DFT results

NiCrN2 [I-42d, #122] was studied in HSE, where its calculated single-spin-channel band gap equals 2.30 eV.
Cd vacancy in CdC4N2H4Cl2 [C2/m] (in equilibrium with the phases into which the crystal would decompose) was studied in r2SCAN+rVV10 with HSE06 band edges (remark: further charges may be stable), where its defect formation enthalpy with the Fermi energy at midgap equals 4.76 eV.
Within r²SCAN, Ta3Al2N [P4132] is found to have an unsigned quadrupole coupling constant (QCC) of Al of 3.55 MHz, an Al NQR frequency ν_NQR (highest line) of 1.06 MHz, an electric field gradient (EFG) Vzz at nitrogen nuclei of -0.69 ×10²¹ V/m², an asymmetry parameter of the electric field gradient at N of 0.00, an unsigned quadrupole coupling constant (QCC) of N of 0.339 MHz and a N NQR frequency ν_NQR (highest line) of 0.254 MHz.
Within r²SCAN, MgSnF4 [C2/c, #15] is found to have a bulk modulus B0 of 73 GPa.
Sr2AuO3 [Immm, #71] was studied in r²SCAN, where its DOS at EF with SOC equals 0.07 per eV per atom.
Within r²SCAN, CaScIn6 [P4/mmm] is found to have a bulk modulus B0 of 52 GPa.
Within HSE06 + SOC, ZnSe/Hg0.375Zn0.625Se on GaAs(001) is found to have a conduction band step from ZnSe to Hg0.375Zn0.625Se of -0.900 eV, a valence band step from Hg0.375Zn0.625Se to ZnSe of -0.326 eV, a calculated band gap of ZnSe of 2.32 eV and a calculated band gap of Hg0.375Zn0.625Se of 1.09 eV.
Ti6CON [P42nm, #102] was studied in r²SCAN (remark: metallic, and in good metals electrons carry most of the heat), where its K/G equals 1.90, its speed of longitudinal sound waves equals 8.41 km/s, its S-wave velocity VS equals 4.68 km/s, its average elastic wave velocity vm equals 5.21 km/s, its characteristic Debye temperature Θ equals 668 K and its minimum lattice thermal conductivity κ_min equals 1.8 W/mK.
Within HSE, CdYSn2 [P4/mmm] is found to have a wavenumber of the lowest-lying optical phonon at the Brillouin zone centre (negative if imaginary) of 79.58 cm-1.
Ca2Au7Ge [P-4m2] was studied in r²SCAN, where its orbital-resolved DOS at EF for Ca 3d (eV⁻¹ per Ca atom) equals 0.24, its orbital-resolved DOS at EF for Au 5d (eV⁻¹ per Au atom) equals 0.070, its orbital-resolved DOS at EF for Ge 4s (eV⁻¹ per Ge atom) equals 0.060 and its orbital-resolved DOS at EF for Ge 4p (eV⁻¹ per Ge atom) equals 0.62.
L10 FePt [P4/mmm] was studied in HSE, where its unit cell dimension a equals 2.758 Å and its unit-cell parameter c equals 3.749 Å. Experimentally, it has a = 2.719, c = 3.722 Å (ordered FePt, small tetragonal cell).
P-type conduction in hydrohalite (NaCl·2H2O) was studied in r2SCAN + SOC (remark: The holes are so heavy that they may hop rather than move in bands, which the calculation assumes), where its peak thermoelectric power factor per relaxation time at 300 K equals 4.2 ×10¹⁰ W/(m K² s), its peak thermoelectric power factor per relaxation time at 600 K equals 4.4 ×10¹⁰ W/(m K² s) and its peak thermoelectric power factor per relaxation time at 900 K equals 4.4 ×10¹⁰ W/(m K² s).
CuCoMnO4 [P4122, #91] was studied in r2SCAN+U, where its convex hull distance ΔE_hull equals 40 meV/atom and its ρ_calc equals 5.89 g/cm3.
zinc-blende indium antimonide [F-43m, #216] was studied in r²SCAN, where its polycrystalline P-wave velocity equals 3.624 km/s, its transverse acoustic velocity vT in polycrystalline form equals 2.003 km/s and its elastic Debye temperature θD equals 202.7 K. Experiment gives it a longitudinal speed of sound of 3.4 km/s, a transverse speed of sound of 1.91 km/s (293 K) and a Debye temperature of 208 K (from elastic constants).
Within PET-OMat-S (machine-learned potential), L10 NiPd is found to have a Hill shear modulus of 65.74 GPa, a VRH Young's modulus of 175.3 GPa, a stiffness matrix element C11 of 267.0 GPa, a stiffness matrix element C12 of 106.7 GPa, a stiffness matrix element C13 of 154.4 GPa and a stiffness matrix element C33 of 211.2 GPa.
Within r²SCAN, UCuSb2 [P21/m, #11] is found to have a U-projected spin moment magnitude from a calculation with spin-orbit coupling of 2.40 Bohr magnetons and a total ms (with SOC) of 2.52 μB per formula unit.
KBaPO4 (potassium barium phosphate) [Pnma, #62] was studied in r²SCAN, where its heat of formation equals -2.9 eV/atom.
Within r2SCAN+U, Tl2V5O13 [I4mm, #107] is found to have a magnetic moment per atom of 0.0 Bohr magnetons per atom.
Pd(BF4)F [P4/n, #85] was studied in r²SCAN, where its energy separation to the next valence band of the same spin equals 0.00 eV.
Na2U(PO4)2 [P-3, #147] was studied in r2SCAN+U, where its volume per atom equals 15 A^3/atom.
Fe on Y's site in YBiO3 [R3c] was studied in r2SCAN with HSE06 band edges (remark: further charges may be stable), where its number of unpaired electrons per defect of charge +2 equals 3, its number of unpaired electrons per defect of charge 0 equals 5, its number of unpaired electrons per defect of charge -1 equals 4 and its number of unpaired electrons per defect of charge -3 equals 4.
Within r2SCAN+U, K2CdPu3O12 [P-1, #2] is found to have a volume per atom of 17 A^3/atom.
Sr3AlAs3 [Cmce, #64] (300 K) was studied in r2SCAN+rVV10, where its lattice thermal conductivity κL in the a direction equals 1.7 W/mK, its lattice thermal conductivity κl in the b direction equals 1.6 W/mK and its c-axis lattice thermal conductivity equals 2.1 W/mK.
Ti4AlSiC2 [P-6m2, #187] was studied in GGA-PBEsol, where its wavenumber of the lowest-lying optical phonon at the Brillouin zone centre (negative if imaginary) equals 109.8 cm-1, its phonon-limited in-plane resistivity ρab at 300 K equals 15.82 μΩ-cm, its phonon-limited resistivity along the c axis at 300 K equals 27.03 μΩ-cm, its total EPC strength λ equals 0.222 and its electron mean free path (EMFP) at 300 K equals 10.17 nm.